DFT-r2SCAN predicts that NaLi3F4 (Pm-3m, cubic) has a unit cell volume of 74.32 Å³ and a number of formula units Z of 1. r2SCAN+U predicts that TlCr2OsO8 (Cmmm, orthorhombic) has a unit cell volume of 265.7 Å³, a number of formula units Z of 2 and a volume per atom of 11.07 Å³. DFT-r2SCAN predicts that LiYTe2 (P3m1, trigonal) has a cell volume of 126.0 Å³ and a number of formula units Z of 1. DFT-HSE06 predicts that TiVO4 (Pma2, orthorhombic) has a unit cell volume (Z = 2) of 133.7 Å³. DFT (LDA) gives YMn2Ga2 (I4/mmm) (remark: not the ground state) a unit cell volume (10 atoms) of 159.0 Å³ and a volume per atom of 15.90 Å³. r2SCAN+rVV10 gives KTlAu2I4 (I422, tetragonal) a volume of the conventional unit cell of 590.7 Å³ and a number of formula units Z of 2. DFT (LDA) predicts that PtAu (R-3m, rhombohedral) has a volume of the conventional unit cell (hexagonal axes) of 94.44 Å³ and a number of formula units Z of 3. DFT-r2SCAN predicts that NdRuGeF (P4/nmm, tetragonal) has a cell volume (8 atoms) of 139.3 Å³. DFT-HSE06 gives Ta3Mo2WB6 (C2, monoclinic) a unit cell volume of 256.1 Å³ and a number of atoms in the cell of 24. DFT-PBEsol predicts that In5GaN4As2 (P31m, trigonal) has a conventional cell volume of 219.0 Å³, a number of formula units Z of 1 and a volume per atom of 18.25 Å³. DFT-PBEsol gives PbFCl (P6_3/mmc, hexagonal) a volume of the conventional unit cell (6 atoms) of 122.4 Å³. PET-OMAD-S+D3(BJ) (machine-learned potential) gives BiSbSTe2 (R3m, rhombohedral) a unit-cell volume (hexagonal axes) of 417.9 Å³ and a number of formula units Z of 3. DFT-r2SCAN gives Y2MgSn (P4/mmm, tetragonal) a volume of the unit cell of 105.8 Å³ and a number of atoms in the cell of 4. DFT-PBEsol gives BaMnSb2 (I4/mmm) a unit cell volume of 459.5 Å³ and a number of atoms in the cell of 16. Stillinger-Weber (force field) gives CdS (P4_2/mnm, tetragonal) a cell volume V (Z = 4) of 218.5 Å³. DFT-PBEsol gives BaSr3Ni2O8 (Amm2, orthorhombic) a unit-cell volume of 362.5 Å³ and a number of formula units Z of 2.